Simulation summary

formula	space group	theory	density of states N(E) averaged over approximately EF ± 0.2 eV [states/eV per atom]
Hf5RhIr4	P4/mmm	r2SCAN-L	0.762